Calculated properties

With DFT (r2SCAN), we obtain for Mg2FeH6 in Fm-3m an energy above hull of 0.0 meV/atom, a cohesive energy of 2.78 eV/atom and a density of 2.85 g/cm³. Experiment gives Mg2FeH6 (Fm-3m) a density of 2.76 g/cm³.
With DFT (r2SCAN), we obtain for Ni5Ca2Sb3 in Cmc2_1 a mean Bader basin volume (Ca) of 13.8 Å³, a mean Bader basin volume (Ni) of 14.9 Å³ and a mean Bader basin volume (Sb) of 25.7 Å³.
With r2SCAN shifted to the HSE06 gap, we obtain for AuCoS2 in R-3m a refractive index at long wavelengths of 3.23, an electronic permittivity of 10.5, a refractive index at 589 nm of 3.67, a birefringence at long wavelengths of 0.117, a birefringence at 589 nm of 0.126 and an onset of direct absorption at 1 per μm of 2.70 eV.
With r2SCAN+rVV10, we obtain for CrAs3Se6S2 in C2/m a volume of 22.0 Å³ per atom.